First-principles data

crystal	space group	case	theory	binding energy of one added He atom [eV]	volume that one added He atom takes up [Å³]	change of the cell's net moment with one He atom added [μB]
Bi3GeVMoO12	Cc	helium interstitial	r2SCAN	-0.92	5.5	0.00